First-principles data

(001) MgBi2O6 surface (P42/mnm, no. 136), t_film = 14.7 Å by MVS → surface electron affinity 6.02 eV
(0001) CaZr4(PO4)6 surface (R-3, no. 148), Zr-terminated, with 3 O beneath, from the bulk band edges by HSE06 → surface electron affinity 2.35 eV